ScZr2Ni9 [P4/mmm] / r²SCAN / states at the Fermi level 0.35 per eV per atom
TaNb$_6$Sb [Pm-3, cubic] / r²SCAN / states at the Fermi level 0.44 per eV per atom
Hf4AlC2Sb [P-6m2] / r²SCAN / states at the Fermi level 0.28 per eV per atom
Mn$_2$Pd$_6$B [Fm-3m, cubic] / r²SCAN / states at the Fermi level 0.18 per eV per atom